Computed values

cubic intermetallic RaBa3 (space group #221) | r2SCAN | total magnetization: 0.00 μB per formula unit